formula  symmetry  theory  result
hexagonal Zr6MnInBi  P-6  PET-OMat-S (machine-learned potential)  volume of the conventional unit cell (9 atoms) 198.5 Å³
Hf2Mo2CN2  Imm2  PBEsol  volume of the conventional unit cell (14 atoms) 168.3 Å³